Calculated properties

Crystal	Symmetry	Method	r²SCAN+U mean phonon frequency ⟨ω⟩ [cm-1]	Maximum phonon frequency ω_max calculated with r²SCAN+U [cm-1]	Vibrational zero-point energy at the r2SCAN+U level [meV/atom]	Phonon heat capacity at 298 K in the harmonic approximation (r2SCAN+U) [J/(mol K)]
elpasolite-type K2LiFeF6	Fm-3m	harmonic phonons (r2SCAN+U, with PBE+U's Born charges)	247	555	46.0	217
MnAs₂O₆	P3̄1m	harmonic phonons (r2SCAN+U, with PBE+U's Born charges)	434	776	80.8	154.8
Li₃CoF₅	P3	harmonic phonons (r2SCAN+U, with PBEsol+U's Born charges)	306	635	56.9	185.4